Simulation summary

| crystal | symmetry | method | states at the Fermi level [per eV per atom] |
|---|---|---|---|
| TaV2Ru3 | P4/mmm | r2SCAN meta-GGA | 0.74 |
| SrAu12 intermetallic | I4/mmm | r2SCAN meta-GGA | 0.22 |
| yttrium iron germanide YFe4Ge2 | P4_2/mnm | r2SCAN meta-GGA | 0.50 |
| Co8Al intermetallic | I4/mmm | r2SCAN meta-GGA | 0.57 |
| Zr2PTe2 | R-3m | r2SCAN+rVV10 | 0.34 |
| Ca2HgSb | Amm2 | r2SCAN+rVV10 | 0.22 |
| NiIr3B3 | R-3 | r2SCAN meta-GGA | 0.38 |
| lithium lanthanum silicide Li2La2Si3 | Cmcm | r2SCAN meta-GGA | 0.14 |
| zirconium copper phosphide Zr6CuP2 | P-62m | r2SCAN meta-GGA | 0.90 |
| Ba2Sr3InAl5 intermetallic | P-6m2 | r2SCAN meta-GGA | 0.67 |
| NbMn2Pt9 intermetallic | P4/mmm | r2SCAN meta-GGA | 0.71 |
| IrInGa intermetallic | Pnma | r2SCAN meta-GGA | 0.28 |